| Crystal | Space group | System | Functional | Remark | Result | observed |
|---|---|---|---|---|---|---|
| aluminum arsenide | - | -1% biaxial strain parallel to (111) | PBE | - | hole mass (harmonic mean over directions) 0.242 m_e; energy relative to the unstrained cell 2.297 meV/atom; mean in-plane stress, positive in tension -1.582 GPa | - |
| pyrite-type magnesium ditelluride | - | - | LAK | - | hole mass (harmonic mean over directions) 0.571 m_e | - |
| wurtzite AlP | P63mc | - | PBE | - | hole mass (harmonic mean over directions) 0.433 m_e | - |
| LiCuCl2 | P3m1 | - | PBEsol+D3(BJ) | doubtful | hole mass (harmonic mean over directions) 1.554 m_e | - |
| monoclinic Pb4SSeTe2 | Pm, #6 | pressure: 0.5 GPa | PBEsol | - | hole mass (harmonic mean over directions) 0.344 m_e | - |
| monoclinic In2GaAl3N6 | Cm, #8 | uniaxial [010] strain of +1.6%, laterally clamped | PBEsol | - | hole mass (harmonic mean over directions) 0.469 m_e; energy relative to the unstrained cell 2.722 meV/atom; uniaxial stress, positive in tension 4.627 GPa | - |
| BaLa2HfO6 | R32 | - | PBEsol | doubtful | hole mass (harmonic mean over directions) 3.305 m_e | - |
| tetragonal zirconium dioxide | I41/amd, #141 | keeping the TiO2 lattice | SCAN | doubtful | hole mass (harmonic mean over directions) 0.898 m_e | - |
| SnPtS2Se2 | - | 2D form, uniaxial strain of +2% in the sheet plane, transverse to the shortest primitive vector | PBEsol | - | hole mass (harmonic mean over directions) 0.392 m_e; energy relative to the unstrained cell 3.305 meV/atom; uniaxial stress, positive in tension 1.439 N/m | - |
| cubic lithium antimonide | - | - | GLLB-SC | - | hole mass (harmonic mean over directions) 0.315 m_e | - |
| trigonal AlBPSb | P3m1, #156 | - | r2SCAN | - | hole mass (harmonic mean over directions) 0.265 m_e; shear modulus (Hill average) 64.10 GPa; Young's modulus (Hill average) 156.2 GPa; elastic constant C11 190.7 GPa; elastic constant C12 48.27 GPa | - |
| Mg2Hg3STe4 | Cm | - | PBEsol+D3(BJ) | doubtful: the gap is so narrow that the bands may be inverted | hole mass (harmonic mean over directions) 0.087 m_e | - |
| monoclinic Be2ZnCdO4 | Pm, #6 | -1% axial strain in the [100] direction | PBEsol | doubtful | hole mass (harmonic mean over directions) 0.963 m_e | - |
| GaBPSb | P3m1 | - | PBEsol | - | hole mass (harmonic mean over directions) 0.234 m_e; shear modulus (Hill average) 65.10 GPa; Young's modulus (Hill average) 157.9 GPa; elastic constant C11 192.6 GPa; elastic constant C12 49.02 GPa | - |
| rhombohedral Cd3Mg2S4Se | R3m, #160 | - | PBE | - | hole mass (harmonic mean over directions) 0.430 m_e | - |
| hexagonal lithium phosphide | P63/mmc, #194 | +1% biaxial strain parallel to (11-20) | r2SCAN | - | hole mass (harmonic mean over directions) 0.664 m_e | - |
| gallium(III) phosphide | - | - | WC | - | hole mass (harmonic mean over directions) 0.197 m_e | hole mass = 0.6 m_e (weighted average) |
| wurtzite magnesium selenide | - | -2% biaxial strain parallel to (0001) | GLLB-SC | - | hole mass (harmonic mean over directions) 0.719 m_e | - |
| rock-salt PbSe | Fm-3m | +2.25% biaxial strain in the (001) plane, other dimensions held | PBE | - | hole mass (harmonic mean over directions) 0.134 m_e; energy relative to the unstrained cell 11.21 meV/atom; mean in-plane stress, positive in tension 2.476 GPa | unstrained PbSe (Fm-3m): hole mass = 0.34 m_e (300 K) |
| antifluorite potassium sulphide | - | - | LDA | doubtful | hole mass (harmonic mean over directions) 2.743 m_e | - |
| In5Al2PAs6 | Imm2 | -0.5% biaxial strain in the (001) plane | PBEsol | doubtful: the gap is so narrow that the bands may be inverted | hole mass (harmonic mean over directions) 0.059 m_e | - |
| cubic lithium bismuthide | Fm-3m, #225 | pressure: 2 GPa | r2SCAN | - | hole mass (harmonic mean over directions) 0.238 m_e | - |
| Lu2YSc3O9 | P3m1 | +3% biaxial strain in the (0001) plane | r2SCAN | - | hole mass (harmonic mean over directions) 1.040 m_e; mean in-plane stress, positive in tension 8.229 GPa | - |
| CsAu | Pm-3m | +2.4% biaxial strain in the (110) plane, other dimensions held | RPBE+D3 | - | hole mass (harmonic mean over directions) 0.352 m_e; energy relative to the unstrained cell 2.160 meV/atom; mean in-plane stress, positive in tension 0.321 GPa | - |
| ferruccite (sodium fluoroborate) | - | sheared by +2.4% between the [010] and [001] axes | LDA | doubtful | hole mass (harmonic mean over directions) 4.667 m_e | - |
| hexagonal InGaO3 | - | - | LDA | - | hole mass (harmonic mean over directions) 1.596 m_e | - |
| B1 calcium sulphide | - | - | LDA | - | hole mass (harmonic mean over directions) 0.450 m_e | - |
| Y2HfSiO7 | Cm | - | PW91 | doubtful | hole mass (harmonic mean over directions) 1.710 m_e | - |
| cristobalite-like boron phosphate | - | under biaxial strain of +3% in the (100) plane, other dimensions fixed | r2SCAN | - | hole mass (harmonic mean over directions) 3.829 m_e; energy relative to the unstrained cell 11.13 meV/atom; mean in-plane stress, positive in tension 6.141 GPa | - |
| zinc-blende ZnS | - | -1.5% biaxial strain parallel to (001) | PBEsol | - | hole mass (harmonic mean over directions) 0.355 m_e; energy relative to the unstrained cell 2.801 meV/atom; mean in-plane stress, positive in tension -1.468 GPa | unstrained ZnS (zincblende, F-43m): hole mass = 0.59 m_e (300 K) |
| trigonal Ga2BP3 | P3m1, #156 | - | PBEsol | - | hole mass (harmonic mean over directions) 0.240 m_e; shear modulus (Hill average) 65.28 GPa; Young's modulus (Hill average) 160.9 GPa; elastic constant C11 183.1 GPa; elastic constant C12 54.27 GPa | - |
| rhombohedral CaGeN2 | R-3m, #166 | - | AM05 | - | hole mass (harmonic mean over directions) 0.833 m_e | - |